Crystal; Space group; Theory; Remark; Magnetic moment per formula unit [μB]
triclinic Ir6Ni2Mn; P-1; r²SCAN; -; 0.00
Rb2MoF4Br2; I4/mmm; r²SCAN; -; 2.00
orthorhombic Ti8Pb7SiO32; Fmm2; HSE06; -; 0.00
tetragonal Sn3PdBa; I4mm; r²SCAN; -; 0.00
tetragonal RhNa4O4; I4/m; r²SCAN; -; 0.00
orthorhombic PdK2Se2; Immm; HSEsol; -; 0.00
orthorhombic AuNaSi; Imma; r2SCAN+rVV10; -; 0.00
monoclinic Cu16RuCo; C2/m; SOGGA; another spin order may be lower; 1.54
rhombohedral Sn3Li4Se5; R-3m; HSEsol; -; 0.00
Li2BaSrGa2N4; P21; r²SCAN; -; 0.00
LuIrSe2S; Pnma; HSE06+D3; -; 0.00
hexagonal Pd2Ge; P-62m; r²SCAN; -; 0.00
cubic AlTiIrNb; F-43m; OFR2; not the ground state; 2.79
CaGaBr; P4/nmm; r2SCAN+rVV10; -; 0.00
Ruddlesden–Popper Cr3Sr4O10; -; r2SCAN+U; -; 0.00
In3AsSe2; I4/mmm; r2SCAN+rVV10; -; 0.00
AuCu3-type Pb3U; -; PBEsol+SOC; -; 0.00
full-Heusler SnPd2Mn; -; MS2; -; 4.32
tetragonal RuRbO2; I-42d; r²SCAN; -; 0.00
Mn2CrHf2N5; C2/m; r²SCAN; -; 0.00
Ba3LaIr2O9; C2/c; r²SCAN; -; 0.98
tetragonal InCuSiTe4; I-4; r2SCAN+rVV10; -; 0.00
tetragonal Ni2Fe3; I4/mmm; WC; -; 8.76
monoclinic LuO3H3; Cc; r²SCAN; -; 0.00
tetragonal Mg2Ni5CoC2; I4/mmm; PBEsol+SOC; another spin order may be lower; 1.04
tetragonal FeCuLuBaO5; P4mm; r²SCAN; not the ground state; 4.89
orthorhombic BiAu7Cr; Amm2; r²SCAN; -; 0.00
rhombohedral HfBeO3; R-3c; HSE06; -; 0.00
orthorhombic CaO6; Pmm2; r²SCAN; -; 0.00
triclinic BAs3O6; P1; HSE06; -; 0.00
tetragonal ThP2S6; P42/m; HSE06; -; 0.00
FeSbS; P21/c; r2SCAN+rVV10; -; 0.00